Computed values

Q: What does r²SCAN+D3(BJ) give for InSe (C2/m)?
A: The volume of the unit cell (24 atoms) is 704.7 Å³ and the volume per atom is 29.36 Å³.